hexagonal Mg2NiSi (space group P63/mmc)
functional: a learned potential
ΔE from this crystal to the lowest-energy alternative found by structure search (both optimized with a machine-learned interatomic potential): -107 meV/atom